According to DFT-r2SCAN, GeLuNa (space group P6$_{3}$/mmc, no. 194) has a volume of the unit cell of 130.7 Å³, a number of formula units Z of 2 and a volume per atom of 21.78 Å³.
At the DFT (LDA) level, BiBrSb (space group Cm, no. 8) shows a conventional cell volume of 750.3 Å³ and a number of formula units Z of 8.